DFT results

## Sr2NiPdS4 (C2/m, no. 12), fixed Sr2NiPdSe4 cell
HSE06 results
computed smallest direct gap: 1.958 eV

## ZnSiN2(010)/Si2N2O(110)
r2SCAN+rVV10 results
work of separation: 4.13 J/m²
shortest distance across: 1.70 Å
interface dipole: 0.115 eV